Simulation summary

DFT (r2SCAN) predicts that the (010) face of TaSbO4 (Pnna) (outermost layer half a plane of Sb, subsurface O) has a mean of the two principal surface stresses (tension positive) of -1.0 N/m. DFT (r2SCAN) gives Na2Cd(PO4)F (Pnma) a frequency of the strongest IR mode of 1036 cm⁻¹, an absolute infrared intensity of the most intense band of 992 km/mol, a summed IR intensity ΣI_IR of 3982 km/mol and a largest ωLO among the polar modes of 1126 cm⁻¹. r²SCAN+rVV10 gives InTe (P63/mmc) an absorption cross section per unit volume of a small sphere in water from 400 to 700 nm of 9.5 μm²/μm³ and an absorption cross section per unit volume of a small sphere in water from 700 to 1350 nm of 9.5 μm²/μm³. r²SCAN+rVV10 and r²SCAN predicts that P2TeS6 (R3) has an electron Fröhlich coupling constant of 2.51, a polaron binding energy E_pol (electron) of 73 meV, an electron polaron mass of 3.1 m_0, a dimensionless Fröhlich hole–phonon coupling constant of 2.54, a binding energy of the hole polaron of 76 meV and a polaron-renormalised hole mass of 3.4 m_0. Stillinger-Weber (force field) predicts that Cd2ZnTe3 (P3m1) (-0.5% biaxial strain in the (0001) plane) has a minimum optical phonon frequency ω_min at the Γ point (imaginary modes negative) of 43.39 cm⁻¹. r²SCAN+SOC gives holes in AgAu3S2 (R-3m) a maximum PF/τ at 300 K of 15 ×10¹⁰ W/(m K² s), a maximum PF/τ at 600 K of 39 ×10¹⁰ W/(m K² s) and a maximum PF/τ at 900 K of 58 ×10¹⁰ W/(m K² s). DFT (r2SCAN) gives Y2CuGa5 (I4mm) a D(EF) of 0.23 per eV per atom. r²SCAN with the gap of HSE06, with independent particles gives zircon gadolinium vanadate (gap: HSE06, wavelength: 229, period: 92, width: 28, height: 138) a refractive index n of the film at 229 nm of 2.93 and a thin-film extinction coefficient (k) at λ = 229 nm of 0.67. r²SCAN+rVV10 predicts that CaNpBr6 (C2/m) has a nearest-neighbour bond length d(Np–Br) of 2.75 Å and a nearest-neighbour bond length d(Ca–Br) of 2.88 Å. DFT (r2SCAN) gives RbAgTiF6 (P312) a ΔHf of -3.04 eV/atom. r²SCAN+rVV10 gives C12H17NO3S (P-1) a 2p-projected electron count per N site in the occupied bands of 3.4, a centroid of the occupied N 2p PDOS (E_VBM = 0) of -4.67 eV, a 3p-projected electron count per S site in the occupied bands of 1.7 and a centroid of the occupied S 3p PDOS (E_VBM = 0) of -6.80 eV. r²SCAN+U gives SrCa7Mn6Ti2O23 (P1) a D(EF) of 0.070 per eV per atom. r²SCAN+DMFT at 600 K with a fixed double counting, paramagnetic predicts that Hf8CoPd9Sn8 (F-43m) (double counting: fixed, bands: r2scan, kelvin: 600) has a gap in the paramagnetic DMFT spectral function of 0.0 eV, a largest long-lived local moment of the paramagnet along a single axis from dynamical mean-field theory of 1.41 μ_B and a largest DMFT instantaneous local moment m_inst along the spin quantisation axis of 1.71 μ_B. DFT (r2SCAN) gives ZrVW2 (P4/mmm) (on the lattice of NbVW2) (remark: without LO-TO splitting) a top zone-centre optical mode of 324 cm⁻¹. rSCAN predicts that Nb2SiC (P63/mmc) has an electronic density of states near the Fermi level (within about 0.2 eV) of 0.328 states/eV per atom. DFT (r2SCAN) gives Sn3S (Pmm2) a volume of 27.1 Å³/atom.